Calculated properties

Rh$_2$Ir$_7$ [No. 162] / PBEsol+DMFT / γ 22.527 mJ/(mol K²)
InPd$_2$AgAu [No. 160] / PBEsol+DMFT / γ 3.760 mJ/(mol K²)
Ni$_2$Pd$_9$S [No. 123] / PBEsol+DMFT / γ 49.08 mJ/(mol K²)
Ni2Al3 [I4/mmm], -1.2% uniaxial strain along [100] / PBEsol+DMFT / γ 3.110 mJ/(mol K²)
Sn$_3$Co$_{12}$Cr [No. 123] / PBEsol+DMFT / γ 147.12 mJ/(mol K²)
pentavanadium octasulfide (V$_5$S$_8$) [No. 12], +1.5% biaxial strain in the (100) plane / PBEsol+DMFT / γ 77.74 mJ/(mol K²)
CoSmGe [No. 129] / PBEsol+DMFT / γ 10.206 mJ/(mol K²)
Rh$_8$Ir (001) surface [No. 139], 3.8 Å film / PBEsol+DMFT / γ 70.254 mJ/(mol K²)